First-principles data

We ran r²SCAN+rVV10 on tetragonal Sr8P5F [I-4, tetragonal] and found that its energy above the convex hull is 49 meV per atom, its cohesive energy per atom is 4.00 eV/atom and its mass per unit volume is 3.78 g cm⁻³.